formula	space group	theory	energy above the ground-state hull [meV atom⁻¹]	cohesive energy (E_coh) [eV per atom]	mass per unit volume [g/cc]
GdYBr3	C2/m, #12	r2SCAN+rVV10	25	4.36	5.39